PuP2IO8 (space group C2/m) by DFT (r2SCAN) -> E above hull 65 meV atom⁻¹, cohesive energy 5.07 eV per atom, D_calc 4.05 g cm⁻³, formation energy with SOC -2.258 eV per atom
ScTi2N2 (space group R-3m, #166) by DFT (r2SCAN) -> formation energy with respect to competing phases 48 meV atom⁻¹, density of states at the Fermi level 0.55 per eV per atom
Ca2Rh (space group Fm-3m, #225) by DFT (r2SCAN) -> optical reflectivity R at 450 nm 38 %, optical reflectivity R at 550 nm 55 %, optical reflectivity R at 633 nm 54 %, optical reflectivity R at 650 nm 55 %
ZrSiS (space group P4/nmm, #129) by DFT (r2SCAN) -> sulfur electric field gradient (Vzz) -2.09 ×10²¹ V/m², asymmetry parameter η of the S EFG tensor 0.00, absolute value of the nuclear quadrupole coupling constant of sulfur 3.51 MHz, position of the highest-frequency peak in the sulfur NQR spectrum 1.75 MHz